hexagonal SnZnCa(10-12) (No. 194) | DFT-r2SCAN | work function: 3.39 eV
cubic AgPdYLa (No. 216) | DFT-r2SCAN | reflectance (λ = 450 nm): 37 % | reflectance (λ = 550 nm): 45 % | reflectance (λ = 633 nm): 42 % | reflectance (λ = 650 nm): 40 %